Computed values

Q: What does r²SCAN give for cubic Ba2ZrTiO6 (#225)?
A: The magnetic moment is 0.00 μB per formula unit.

Q: What does r²SCAN give for OsIrZn2 (P63/mmc)?
A: The magnetic moment is 0.00 μB/formula unit.

Task: estimate the r²SCAN+U+rVV10 result for triclinic Mn4F11 (#1) (remark: the magnetic order is undecided).
Answer: magnetic moment 0.00 μB/formula unit

Task: estimate the r²SCAN result for cubic ScNi3H (#221).
Answer: magnetic moment 0.00 μB/formula unit

Task: estimate the r²SCAN result for rhombohedral La3MnFeSb3O14 (#166) (remark: another spin order may be lower).
Answer: total magnetic moment per formula unit 9.00 μB

Q: What does r²SCAN give for hexagonal DyPdIn (#189) (remark: 4f moments left out)?
A: The magnetic moment is 0.00 μB/formula unit.

Task: estimate the r²SCAN result for rhombohedral Hf2ZrV9 (#166).
Answer: total spin moment 0.28 μB/formula unit

Q: What does HSE06+D3 give for W4Mo5Se6S36 (P3)?
A: The net moment per formula unit is 0.00 μB.

Task: estimate the LDA (VWN) result for cubic Fe7W (#229) (remark: another spin order may be lower).
Answer: total spin moment 13.51 μB/formula unit

Q: What does r²SCAN+U give for orthorhombic CrMoO4 (#65)?
A: The total magnetic moment is 4.00 μB/formula unit.

Task: estimate the r²SCAN+rVV10 result for trigonal Gd2GeCl2 (#164).
Answer: total spin moment 0.00 μB/formula unit

Task: estimate the HSE06 result for LaBiFe2O6 (R32) (remark: another spin order may be lower).
Answer: M_tot per f.u. 10.0 Bohr magnetons